crystal  space group  system  functional  remark  result
ordered ScPtGa1.5Al0.5  Cm  -  DFT-r2SCAN  -  elastic tensor component C44 92.1 GPa; elastic tensor component C55 72.7 GPa; elastic tensor component C66 47.6 GPa; elastic tensor component C15 -1.0 GPa; elastic tensor component C25 3.1 GPa; elastic tensor component C35 1.2 GPa
Ba2PdAg3  Fmmm  -  DFT-r2SCAN  -  width of the hyperbolic frequency range 0.00 eV; ⟨ε_2^inter⟩ (800–2500 nm) 15
Cd3Al2Si3O12 garnet  -  -  DFT-r2SCAN  -  elastic shear modulus 92.7 GPa; modulus of elasticity 238 GPa; lateral contraction ratio ν 0.28; theoretical density 5.36 g/cc; B 181 GPa; universal anisotropy factor A_U 0.02
Zr2Nb2Pd  I4/mmm  -  DFT-r2SCAN  -  ΔH_f -0.31 eV atom⁻¹
RbF4  P1  -  DFT-r2SCAN  -  ΔH_f -1.25 eV atom⁻¹
Y2Ni3RhAs4  P-4m2  -  DFT-r2SCAN  -  interband part of Im ε(ω) at a photon energy of 0.5 eV 48; interband part of Im ε(ω) at a photon energy of 0.75 eV 58; interband part of Im ε(ω) at a photon energy of 1 eV 33; interband part of Im ε(ω) at a photon energy of 1.25 eV 26; interband part of Im ε(ω) at a photon energy of 1.5 eV 19; interband part of Im ε(ω) at a photon energy of 2 eV 18
AlOCl  Pmmn  at 300 K  r2SCAN+rVV10  -  median velocity of phonons carrying heat along the worst-conducting direction 2.8 km s⁻¹; κ-weighted median phonon lifetime for transport along the least conductive direction 120 ps
Sr2RhTaO6  I4/m  substitutional neodymium impurity at the strontium site (Nd_{Sr}), in the growth that favours it most  r2SCAN with HSE06 band edges  further charges may be stable  charge-state +1 formation energy (E_F at the VB maximum) -0.96 eV
BaSnOS  Pbcm  -  r2SCAN+rVV10  -  compression modulus 28 GPa
CuAuGeSe3  P4/nmm  -  r2SCAN+rVV10  -  magnetic moment per atom 0.00 μB/atom
half-Heusler ScAuSn  F-43m  -1% uniaxial strain along [001]  DFT (LDA)  doubtful: the gap is so narrow that the bands may be crossed or inverted  calculated min. direct gap 1.281 eV
Sr2LaSnO  P4/mmm  -  PBEsol+U  -  DOS within ~0.2 eV of E_F 0.484 states/eV per atom